DFT results

| formula | symmetry | functional | result |
|---|---|---|---|
| ZrLa2SrO6 | R3 | r²SCAN | isochoric heat capacity (50 K) 41 J/(mol K); isochoric heat capacity (100 K) 101 J/(mol K); isochoric heat capacity (200 K) 176 J/(mol K); isochoric heat capacity (298 K) 209 J/(mol K); isochoric heat capacity (600 K) 238 J/(mol K); isochoric heat capacity (1000 K) 245 J/(mol K) |
| Ba2Ga7Ge | P-4m2 | r²SCAN | energy above hull 21 meV/atom; cohesive energy 3.27 eV/atom; states at Fermi level 0.24 per eV per atom; unenhanced Sommerfeld coefficient 5.7 mJ/(mol K²); density 6.16 g/cm³ |
| KPrF4 | Pnma | r²SCAN | isochoric heat capacity (50 K) 25.8 J/(mol K); isochoric heat capacity (100 K) 71.4 J/(mol K); isochoric heat capacity (200 K) 118.2 J/(mol K); isochoric heat capacity (298 K) 133.8 J/(mol K); isochoric heat capacity (600 K) 145.2 J/(mol K); isochoric heat capacity (1000 K) 148.2 J/(mol K) |
| AlMoHf | Imma | r²SCAN | energy above hull 13 meV/atom; cohesive energy 5.54 eV/atom; states at Fermi level 0.71 per eV per atom; unenhanced Sommerfeld coefficient 5.04 mJ/(mol K²); density 9.53 g/cm³; formation energy with spin-orbit coupling -0.353 eV/atom |
| Nb4TiC4 | C2/m | r2SCAN, harmonic, at constant volume | harmonic heat capacity at 298 K by r2SCAN 162.9 J/(mol K) |
| Bi2Pd9V | P4/mmm | r²SCAN | energy above hull 18 meV/atom; cohesive energy 4.08 eV/atom; states at Fermi level 0.67 per eV per atom; unenhanced Sommerfeld coefficient 19.1 mJ/(mol K²); density 12.06 g/cm³; formation energy with spin-orbit coupling -0.200 eV/atom |
| SnPd4Sc3 | P4/mmm | r²SCAN | energy above hull 38 meV/atom; cohesive energy 4.84 eV/atom; states at Fermi level 0.56 per eV per atom; unenhanced Sommerfeld coefficient 10.48 mJ/(mol K²); density 7.94 g/cm³; formation energy with spin-orbit coupling -0.864 eV/atom |
| GaZrSc | P63/mmc | r²SCAN | energy above hull 38 meV/atom; cohesive energy 4.68 eV/atom; states at Fermi level 0.45 per eV per atom; unenhanced Sommerfeld coefficient 3.21 mJ/(mol K²); density 5.64 g/cm³ |
| VFe5S8 | Pm | PBEsol+DMFT | electronic heat capacity coefficient γ 36.06 mJ/(mol K²) |
| NiPdAuSn | F-43m | r²SCAN | energy above hull 96 meV/atom; cohesive energy 4.03 eV/atom; states at Fermi level 0.44 per eV per atom; unenhanced Sommerfeld coefficient 4.12 mJ/(mol K²); density 12.68 g/cm³; formation energy with spin-orbit coupling -0.170 eV/atom |
| WN | Pnma | PET-OMAD-S (machine-learned potential) | lowest optical phonon at the zone centre (negative if imaginary) 123.5 cm⁻¹; mean linear thermal expansion coefficient at 300 K 6.103 10⁻⁶/K; mean Grüneisen parameter at 300 K 1.991; heat capacity at constant pressure at 300 K 38.68 J/(mol K); entropy at 298.15 K 39.66 J/(mol K) |
| NiPt7 | Fm-3m | PBEsol+DMFT | electronic heat capacity coefficient γ 32.320 mJ/(mol K²) |
| monoclinic yttrium oxytungstate (Y2WO6) | - | r2SCAN, quasi-harmonic to first order, at constant pressure, with the electrons' part, if any | heat capacity at constant pressure at 300 K by r2SCAN 172.8 J/(mol K) |
| Rb5(HF2)F4·2H2O | Pccn | r²SCAN | isochoric heat capacity (50 K) 139 J/(mol K); isochoric heat capacity (100 K) 232 J/(mol K); isochoric heat capacity (200 K) 292 J/(mol K); isochoric heat capacity (298 K) 320 J/(mol K); isochoric heat capacity (600 K) 371 J/(mol K); isochoric heat capacity (1000 K) 401 J/(mol K) |
| InRh6Mg5 | Immm | r²SCAN | energy above hull 0.0 meV/atom; cohesive energy 4.14 eV/atom; states at Fermi level 0.42 per eV per atom; unenhanced Sommerfeld coefficient 12.0 mJ/(mol K²); density 7.85 g/cm³ |
| CuAu-ordered copper aluminum diselenide (CuAlSe2) | - | r2SCAN, harmonic, at constant volume | harmonic heat capacity at 298 K by r2SCAN 91.6 J/(mol K) |